DFT results

With r2SCAN, we obtain for NaSr₁₁B₄N₁₂ (#123) (remark: the magnetic order is undecided) a total magnetic moment of 1.00 μB/formula unit.

With r2SCAN+rVV10, we obtain for Sr₃P₁₄ (#14) a magnetic moment per formula unit of 0.00 μB.

With SCAN+rVV10, we obtain for plutonium dodecaboride (PuB₁₂) (#225) (remark: other calculations of this phase find no net moment) a net magnetic moment of 4.22 μB per formula unit.

Calculations on BaSi₆N₈ (#44) with r2SCAN yield a magnetic moment of 0.00 μB/formula unit.